Calculated properties

VC2 [P6/mmm], on the lattice of VB2 | HSE12s (remark: doubtful) | lowest q = 0 optical phonon frequency ν_opt (minus sign if imaginary): -693.4 1/cm
TiIrPtFe [Pmmm] | LAK (remark: doubtful) | N(E) within ~0.2 eV of EF: 0.493 states/eV per atom | mean magnitude of the group velocity on the Fermi surface: 4.348 10⁵ m/s | DOS spin polarization near EF: -73.73 % | highest spin moment of any atom: 3.113 Bohr magnetons
MgCu6Si2 [P4/mmm] | DFT (r2SCAN) | ρ × λ (worst axis): 15.3 ×10⁻¹⁶ Ω m²
gallium antimonide (100) (F-43m)/indium phosphide (100) (F-43m) heterojunction, coincidence cell 2 | r2SCAN+rVV10 with HSE06 band edges (remark: this method missed its lab check) | CBM of GaSb relative to InP: 0.27 eV
AgSn2Bi3 [P4bm] | r2SCAN+rVV10 | density: 9.37 g cm⁻³ | energy relative to the most stable decomposition products: 102 meV per atom | cohesive energy per atom: 2.85 eV/atom | total DOS at the Fermi energy: 0.46 per eV per atom
Ca2NCl [R-3m] | DFT (r2SCAN) | magnetic moment per atom: 0.0 Bohr magnetons per atom
RbNa2InBr4 [P2/m] | r2SCAN+rVV10 | per-atom electron population of the occupied Rb(4p) states: 6.0 | occupied Rb 4p band center relative to the valence band maximum: -10.21 eV | per-atom electron population of the occupied In(5s) states: 1.9 | occupied In 5s band center relative to the valence band maximum: -2.46 eV | per-atom electron population of the occupied In(5p) states: 0.9 | per-atom electron population of the occupied Br(4p) states: 5.6
F-43m GaAs(110) on I-42d ZnSiAs2(101), fit 2 | r2SCAN+rVV10 | ideal work of separation: 0.788 J/m² | shortest nearest-neighbour distance across the interface: 2.35 angstrom | dipole-induced potential shift at the interface: -0.324 eV
CrIr3 [Pm-3m] | DFT (r2SCAN) | 400–700 nm absorption cross section per volume of a sphere in water in the small-particle limit: 7.0 μm²/μm³ | 700–1350 nm absorption cross section per volume of a sphere in water in the small-particle limit: 3.7 μm²/μm³
Cr2O(PO4) [C2/c] | r2SCAN+U | √⟨u²⟩ per Cartesian component for Cr at 298 K: 0.068 angstrom | √⟨u²⟩ per Cartesian component for P at 298 K: 0.058 angstrom | √⟨u²⟩ per Cartesian component for O at 298 K: 0.087 angstrom
Zr5Zn4Ga [P4/mmm] | DFT (r2SCAN) | EFG Vzz (Ga): -5.14 ×10²¹ V/m² | (Vxx − Vyy)/Vzz at the Ga site: 0.00 | magnitude of the Ga quadrupole coupling constant: 21.3 MHz | max. NQR freq. (Ga): 10.6 MHz
MgBeGe2P4 [I-4] | hybrid DFT (HSE06) | calculated minimum direct band gap: 2.00 eV | density: 3.19 g cm⁻³ | energy relative to the most stable decomposition products: 50 meV per atom